DFT results

1. MnCo2InC (P4/mmm): DFT-r2SCAN average Bader charge of Mn 0.69 e, average Bader charge of Co 0.26 e, average Bader charge of In 0.19 e, average Bader charge of C -1.40 e
2. Pd12Au6Sb (R-3): DFT-r2SCAN occupation n_5p per Sb atom 3.0, mean energy of the filled antimony 5p states measured from the Fermi level -4.79 eV